crystal, space group, theory, result
YFe2Ga2C, P4/mmm, LDA, unit cell volume (Z = 1) 77.48 Å³
LaAu2InO4, #2, r²SCAN, unit cell volume 990.7 Å³; number of atoms in the cell 64